Task: estimate the r2SCAN meta-GGA result for Ti<sub>3</sub>RhN in Cmcm.
Answer: E_above_hull 0.0 meV/atom, cohesive energy (E<sub>coh</sub>) 6.06 eV atom⁻¹, electronic density of states at the Fermi level N(E<sub>F</sub>) 0.40 per eV per atom, bare linear specific-heat coefficient γ<sub>b</sub> 4.75 mJ/(mol K²) and theoretical density 6.47 g/cm³